First-principles data

Y3Zr3TaN8 (space group #166) by r2SCAN -> energy above the convex hull 41 meV atom⁻¹, E_coh 6.86 eV atom⁻¹, total density of states (TDOS) at EF 0.16 per eV per atom, unenhanced Sommerfeld coefficient γ 5.7 mJ/(mol K²), calculated density 6.82 g cm⁻³, spin-orbit-corrected formation energy per atom -1.817 eV atom⁻¹